| compound | space group | theory | result |
|---|---|---|---|
| Ni2Cr2S5 | C2/m | r2SCAN, averaged at 300 K | direction-averaged hole mass 1.23 m₀ |
| Bi2ThO3S2 | P4/nmm | r2SCAN+rVV10, averaged at 300 K | direction-averaged hole mass 0.20 m₀ |
| Cs2PbI2Br2 | I4/mmm | r2SCAN+rVV10, averaged at 300 K | direction-averaged hole mass 0.38 m₀ |
| LiSr2Be(B2O5)(BO3) | P2_1/c | r2SCAN, averaged at 300 K | direction-averaged hole mass 16.84 m₀ |
| Cu2SiS3 | Imm2 | a calculation of effective masses (r2SCAN on HSE06's structure, without spin-orbit coupling) | direction-averaged hole mass 1.09 m₀; electron density-of-states effective mass 1.19 m₀; minimum directional electron effective mass 0.19 m₀; heaviest principal electron mass 4.27 m₀; CB to CB+1 separation ΔE at the CBM k-point 2.07 eV; valence-band DOS effective mass 2.15 m₀ |
| Li8SnO6 | R-3 | r2SCAN, averaged at 300 K | direction-averaged hole mass 3.05 m₀ |
| Cu3Ga5As2Se6 | P-42m | a calculation of effective masses (r2SCAN on HSE06's structure, without spin-orbit coupling) | direction-averaged hole mass 0.81 m₀; electron density-of-states effective mass 0.07 m₀; minimum directional electron effective mass 0.07 m₀; heaviest principal electron mass 0.08 m₀; CB to CB+1 separation ΔE at the CBM k-point 1.41 eV; valence-band DOS effective mass 2.00 m₀ |
| RbCd3V3O11 | P2_1/c | r2SCAN, averaged at 300 K | direction-averaged hole mass 4.57 m₀ |
| Cs2Sn2O3 | R-3m | r2SCAN, averaged at 300 K | direction-averaged hole mass 0.31 m₀ |
| BaMn2Bi2 | I4/mmm | r2SCAN, averaged at 300 K | direction-averaged hole mass 0.59 m₀ |
| LiMnAs | R-3m | r2SCAN, averaged at 300 K | direction-averaged hole mass 0.48 m₀ |
| phosphorus oxynitride | I2_12_12_1 | a calculation of effective masses (r2SCAN on HSE06's structure, without spin-orbit coupling) | direction-averaged hole mass 2.34 m₀; electron density-of-states effective mass 0.87 m₀; minimum directional electron effective mass 0.69 m₀; heaviest principal electron mass 0.88 m₀; CB to CB+1 separation ΔE at the CBM k-point 0.18 eV; valence-band DOS effective mass 2.34 m₀ |
| InAlTeO6 | P312 | a calculation of effective masses (r2SCAN on HSE06's structure, without spin-orbit coupling) | direction-averaged hole mass 3.79 m₀; electron density-of-states effective mass 0.25 m₀; minimum directional electron effective mass 0.25 m₀; heaviest principal electron mass 0.26 m₀; valence-band DOS effective mass 15.06 m₀; minimum eigenvalue of the hole effective-mass tensor 1.45 m₀ |
| BiIBr2 | Pnma | r2SCAN+D3, averaged at 300 K | direction-averaged hole mass 2.04 m₀ |
| TlMnCrCl6 | F-43m | r2SCAN+U+rVV10, averaged at 300 K | direction-averaged hole mass 1.90 m₀ |